Simulation summary

A15 trimolybdenum silicide (Mo3Si) [Pm-3n] was studied in PBEsol+DMFT, where its γ$_{el}$ equals 5.184 mJ/(mol K²).
Within PBEsol+DMFT, the (110) surface of TiNb2V [F-43m] (4.5 Å film) is found to have a γ$_{el}$ of 33.240 mJ/(mol K²).
Ir12Co2Ni [I4/m] was studied in PBEsol+DMFT, where its γ$_{el}$ equals 66.50 mJ/(mol K²).
The (001) surface of TiNbSi4 [C2/m] (14.3 Å film) was studied in PBEsol+DMFT, where its γ$_{el}$ equals 9.432 mJ/(mol K²).
RhNiP [P-62m] was studied in PBEsol+DMFT, where its γ$_{el}$ equals 3.663 mJ/(mol K²).
In$_2$Co$_3$Ge$_2$ [Immm] was studied in PBEsol+DMFT, where its γ$_{el}$ equals 16.345 mJ/(mol K²).
ZrMoN [P4/nmm] was studied in PBEsol+DMFT, where its γ$_{el}$ equals 3.063 mJ/(mol K²).
VGe2 [Pnma] was studied in PBEsol+DMFT, where its γ$_{el}$ equals 6.528 mJ/(mol K²).
Co$_5$PtMo$_2$ [Amm2] was studied in PBEsol+DMFT, where its γ$_{el}$ equals 38.808 mJ/(mol K²).
Ga$_3$PdSr$_2$ [P6$_3$/mmc] was studied in PBEsol+DMFT, where its γ$_{el}$ equals 6.918 mJ/(mol K²).
Within PBEsol+DMFT, Al$_8$Ni$_2$Nb [Immm] (+1.5% (100) biaxial strain) is found to have a γ$_{el}$ of 9.70 mJ/(mol K²).
Ni$_4$Pd$_4$Rh [I4/mmm] was studied in PBEsol+DMFT, where its γ$_{el}$ equals 110.61 mJ/(mol K²).
WVCN [Pm] was studied in PBEsol+DMFT, where its γ$_{el}$ equals 1.044 mJ/(mol K²).
dimanganese nitride (Mn2N) [P6$_3$/mmc] (pressurized to 6 GPa) was studied in PBEsol+DMFT, where its γ$_{el}$ equals 9.012 mJ/(mol K²).
Within PBEsol+DMFT, WTi2IrO8 [Cmm2] (+0.75% uniaxial strain along [001]) is found to have a γ$_{el}$ of 7.49 mJ/(mol K²).
Within PBEsol+DMFT, the (100) Ru$_2$ScP$_2$ surface [I4/mmm] (t$_{film}$ = 4.0 Å) is found to have a γ$_{el}$ of 11.615 mJ/(mol K²).
A (010) thin film of Fe$_2$Ti$_4$As$_3$ (thickness ≈ 11 Å, indexed as {10-10} in the underlying hexagonal cell, Zr substituted for the outermost Ti) was studied in PBEsol+DMFT, where its γ$_{el}$ equals 51.057 mJ/(mol K²).
Within PBEsol+DMFT, Ti$_2$TaSi$_3$C$_6$ [P3m1] is found to have a γ$_{el}$ of 9.94 mJ/(mol K²).
Within PBEsol+DMFT, the (10-11) PtRh surface [R-3m] (t$_{film}$ = 4.7 Å) is found to have a γ$_{el}$ of 10.212 mJ/(mol K²).
Within PBEsol+DMFT, CoFeRu$_4$Sc$_6$ [P4/mmm] is found to have a γ$_{el}$ of 55.78 mJ/(mol K²).
Within PBEsol+DMFT, LuSc3Ni2Ga2 [I4mm] is found to have a γ$_{el}$ of 12.160 mJ/(mol K²).
Within PBEsol+DMFT, PtV$_3$S$_3$Se$_5$ [P3m1] (in the unit cell of Sn$_3$PtS$_3$Se$_5$) is found to have a γ$_{el}$ of 191.8 mJ/(mol K²).
The (100) surface of TiMoCu [P4/nmm] (4.7 Å film) was studied in PBEsol+DMFT, where its γ$_{el}$ equals 9.894 mJ/(mol K²).
CoIr$_4$ [I4/m] was studied in PBEsol+DMFT, where its γ$_{el}$ equals 20.935 mJ/(mol K²).
AlFeMn$_{14}$ [Amm2] was studied in PBEsol+DMFT, where its γ$_{el}$ equals 97.62 mJ/(mol K²).
Within PBEsol+DMFT, Ru$_2$BC [P-6m2] is found to have a γ$_{el}$ of 4.772 mJ/(mol K²).
Within PBEsol+DMFT, Rh$_2$Mg$_2$Si [P4/mbm] is found to have a γ$_{el}$ of 6.020 mJ/(mol K²).
Within PBEsol+DMFT, Ga$_2$Pd$_2$ScLa [P-3m1] is found to have a γ$_{el}$ of 11.562 mJ/(mol K²).
the (110) chromium(III) nitride surface (CrN) [I4/m] (t$_{film}$ = 15.9 Å) was studied in PBEsol+DMFT, where its γ$_{el}$ equals 8.352 mJ/(mol K²).
NiNa$_2$O$_2$ [R-3m] was studied in PBEsol+DMFT, where its γ$_{el}$ equals 17.230 mJ/(mol K²).
Within PBEsol+DMFT, a (001) film of Ta2W3 (about 8 Å thick ({100} on the underlying cubic axes), with Nb for the outermost W) is found to have a γ$_{el}$ of 16.240 mJ/(mol K²).
Within PBEsol+DMFT, PdPtTe$_3$Se [Cm] is found to have a γ$_{el}$ of 7.014 mJ/(mol K²).